With PET-MAD-S 1.6 (machine-learned potential), we obtain for In5GaP6 (P-4m2) a cell volume of 297.0 Å³ and a number of formula units Z of 1.
With DFT (r2SCAN), we obtain for Ca2NiCoN2 (Pmmm) a volume of the unit cell (6 atoms) of 88.62 Å³.
With PET-OMat-S (machine-learned potential), we obtain for monoclinic IrLa (C2/m) a conventional cell volume of 251.8 Å³ and a number of formula units Z of 4.
With DFT (r2SCAN), we obtain for tetragonal Zn4MgCu4Li6Si5S20 (I-4) a unit cell volume of 1500 Å³ and a number of atoms in the cell of 80.
With DFT (r2SCAN), we obtain for tetragonal BiAgF4 (I41/amd) a unit cell volume of 363.2 Å³ and a number of atoms in the cell of 24.
Calculations on WO3 (Cmcm) with r2SCAN+rVV10 yield a volume of the unit cell (Z = 4) of 222.1 Å³ and a volume per atom of 13.88 Å³.
With r2SCAN+U, we obtain for triclinic SnFe8Cs8Si15O48 (P1) a unit cell volume of 1333 Å³ and a number of formula units Z of 1.
Calculations on hcp Ta (P63/mmc) with vdW-DF3-opt1 yield a cell volume (2 atoms) of 36.48 Å³ and a volume per atom of 18.24 Å³.
With DFT (PBEsol), we obtain for tetragonal Sn2Ru2Ho (I4/mmm) a unit cell volume of 211.1 Å³ and a number of formula units Z of 2.
With DFT (PBEsol), we obtain for trigonal Te (P3221) a unit-cell volume of 95.59 Å³ and a number of atoms in the cell of 3.
With optB88-vdW, we obtain for orthorhombic PdBaAs2 (Cmcm) a volume of the conventional unit cell (16 atoms) of 394.9 Å³.
With DFT (r2SCAN), we obtain for Ti3Sn11O7 (P1) a volume of the conventional unit cell of 1472 Å³ and a number of atoms in the cell of 63.
With PBE+D3(BJ), we obtain for tetragonal Pb5Zn3O8 (P4mm) a cell volume (Z = 1) of 292.0 Å³ and a volume per atom of 18.25 Å³.
Calculations on triclinic AlInBeTeSe3 (P1) with PET-OMat-S+D3(BJ) (machine-learned potential) yield a unit cell volume of 176.5 Å³ and a number of atoms in the cell of 7.
With DFT (r2SCAN), we obtain for cubic PdRuCr4 (F-43m) a conventional cell volume (24 atoms) of 294.7 Å³.
With r2SCAN+SOC, we obtain for hexagonal W3Se4 (P63/m) a volume of the conventional unit cell (Z = 2) of 288.7 Å³.
Calculations on InCu4Sn (F-43m) with PET-MAD-S 1.6 (machine-learned potential) yield a cell volume (Z = 4) of 358.8 Å³.
With DFT (r2SCAN), we obtain for cubic Cd20Ni2Nd (Fd-3m) a volume of the unit cell (Z = 8) of 3768 Å³ and a volume per atom of 20.48 Å³.
With DFT (LDA), we obtain for trigonal Al5TaC4Si2 (P-3m1) a volume of the conventional unit cell (12 atoms) of 142.3 Å³.
Calculations on Mn2VS4 (P-1) with DFT (r2SCAN) yield a unit cell volume (14 atoms) of 247.5 Å³ and a volume per atom of 17.68 Å³.
With r2SCAN-L, we obtain for Sc3LiAl2 (P4/mmm) a cell volume V (Z = 1) of 117.7 Å³.
With hybrid DFT (HSE06), we obtain for monoclinic Lu3O4Cl (Cm) a unit cell volume of 240.3 Å³ and a number of atoms in the cell of 16.
With DFT (r2SCAN), we obtain for Dion–Jacobson Nb2BiCsO7 a volume of the unit cell of 343.4 Å³ and a number of atoms in the cell of 22.
With DFT (PBEsol), we obtain for rock-salt YS a unit-cell volume of 162.8 Å³ and a number of formula units Z of 4.
With PW91, we obtain for hexagonal GeHfO4 (P-6m2) a cell volume V (Z = 2) of 312.4 Å³.
Calculations on scheelite-type OsRbO4 with DFT (r2SCAN) yield a volume of the conventional unit cell (Z = 4) of 453.4 Å³.
With SevenNet-l3i5 (machine-learned potential), we obtain for monoclinic Cu2Ir2MoW3 (Pm) a unit cell volume of 117.5 Å³, a number of formula units Z of 1 and a volume per atom of 14.69 Å³.
Calculations on BaAuSn (Pnma) with hybrid DFT (HSE06) yield a volume of the unit cell (12 atoms) of 346.3 Å³.
Calculations on YbAuAs (P63/mmc) with DFT (r2SCAN) yield a unit cell volume (Z = 2) of 130.1 Å³ and a volume per atom of 21.69 Å³.
With hybrid DFT (HSE06), we obtain for rhombohedral Pt3MgO6 (R3) a unit cell volume (hexagonal axes) of 340.8 Å³ and a number of formula units Z of 3.
With DFT (r2SCAN), we obtain for tetragonal Ga2Mo2Hf (P4/mbm) a cell volume V of 161.7 Å³ and a number of atoms in the cell of 10.
Calculations on monoclinic Ni2CoPt6Cd3 (C2/m) with DFT (PBEsol) yield a unit cell volume of 355.1 Å³, a number of formula units Z of 2 and a volume per atom of 14.80 Å³.